| Compound | Symmetry | Theory | Result |
|---|---|---|---|
| Sn2Zn4AuCuLa2 | Amm2, no. 38 | DFT-HSE06 | conventional cell volume 433.2 Å³; number of formula units Z 2; volume per atom 21.66 Å³ |
| Ge5S2Se2Te | R3m, no. 160 | DFT-r2SCAN | conventional cell volume (hexagonal axes) 705.5 Å³; number of formula units Z 3 |
| Rb2Zn3S4 | Ibam | r²SCAN+rVV10 | conventional cell volume 842.4 Å³; number of formula units Z 4 |
| Al8Tc9Ge10 | Pmm2, no. 25 | DFT-r2SCAN | conventional cell volume (Z = 2) 764.6 Å³ |
| Sn2Al2S5 | Pna2_1, no. 33 | DFT-r2SCAN | conventional cell volume 871.6 Å³; number of formula units Z 4 |
| AlNi | P2_13, no. 198 | MS1 | conventional cell volume (8 atoms) 96.18 Å³ |
| Y6NSe3S2 | C2/m | DFT-r2SCAN | conventional cell volume 514.3 Å³; number of formula units Z 2; volume per atom 21.43 Å³ |
| SnCdO3 | R32, no. 155 | MACE-MPA-0 (machine-learned potential) | conventional cell volume (hexagonal axes) 401.1 Å³; number of atoms in the cell 30 |